* monoclinic SmO(OH) (space group P2<sub>1</sub>/m): r²SCAN nearest-neighbour O–H distance 0.96 Å, nearest-neighbour Sm–O distance 2.33 Å